{"formula": "CaPtCuGe2", "sg": "I-4m2", "xc": "r2SCAN", "mean Bader basin volume (Ca) [Å³]": 13.7, "mean Bader basin volume (Pt) [Å³]": 23.7, "mean Bader basin volume (Cu) [Å³]": 14.7, "mean Bader basin volume (Ge) [Å³]": 19.3}
{"formula": "Ga2AsBi", "sg": "I-42d", "xc": "r2SCAN+D4", "calculated band gap [eV]": 0.00}
{"formula": "half-Heusler CePdBi", "case": "at 600 K", "xc": "r2SCAN+rVV10", "frequency below which heat is carried in 100 nm grains (50%) [cm-1]": 55, "frequency below which heat is carried in 100 nm grains (90%) [cm-1]": 93}
{"formula": "stannite Cu2ZnSiTe4", "sg": "I-42m", "xc": "r2SCAN+rVV10", "rms displacement at 298 K (Cu, c) [Å]": 0.126, "rms displacement at 298 K (Cu, perpendicular to c) [Å]": 0.123, "rms displacement at 298 K (Zn, c) [Å]": 0.122, "rms displacement at 298 K (Zn, perpendicular to c) [Å]": 0.120, "rms displacement at 298 K (Si, c) [Å]": 0.095, "rms displacement at 298 K (Si, perpendicular to c) [Å]": 0.098}
{"formula": "Si2CSn", "sg": "Fmm2", "case": "+3% biaxial strain in the (010) plane", "xc": "BEEF-vdW", "energy relative to the unstrained cell [meV/atom]": 19.80, "mean in-plane stress, positive in tension [GPa]": 5.282}
{"formula": "NiCuBi2", "sg": "P-3m1", "xc": "r2SCAN", "mean Bader charge (Ni) [e]": -0.23, "mean Bader charge (Cu) [e]": -0.04, "mean Bader charge (Bi) [e]": 0.13}
{"formula": "In2Te", "sg": "P-3m1", "xc": "r2SCAN", "plasma energy [eV]": 4.5, "root mean square Fermi speed [×10⁶ m/s]": 0.91, "states of both spins at Fermi level [per eV per atom]": 0.29, "electron phonon coupling lambda": 0.56, "transport electron phonon coupling": 0.55, "phonon energy below which half of the transport coupling lies [meV]": 8.5}
{"formula": "Ta2VMo2", "sg": "R-3m", "xc": "PBEsol", "lowest optical phonon at the zone centre (negative if imaginary) [cm⁻¹]": 155.1}
{"formula": "Be2GeTe3", "sg": "R3m", "xc": "HSE06", "calculated least direct gap [eV]": 1.51}
{"formula": "TiAuGa", "sg": "F-43m", "case": "-3.6% biaxial strain in the (001) plane", "xc": "HSE06", "calculated smallest direct gap [eV]": 1.062}
{"formula": "HfZrPd3Ag", "sg": "Imm2", "xc": "AM05", "density of states within about 0.4 eV of the Fermi level [states/eV per atom]": 0.431, "energy of mixing from Hf2Pd3Ag and Zr2Pd3Ag in the P4mm structure [meV/atom]": 0.558}
{"formula": "Nb12MoO33", "sg": "P1", "xc": "r2SCAN", "remark": "signs depend on the cell's orientation", "second-harmonic coefficient (d13) [pm/V]": 0.74, "second-harmonic coefficient (d12) [pm/V]": -0.69, "second-harmonic coefficient (d14) [pm/V]": -0.13, "second-harmonic coefficient (d11) [pm/V]": 0.05, "second-harmonic coefficient (d31) [pm/V]": -0.01, "second-harmonic coefficient (d22) [pm/V]": -0.01}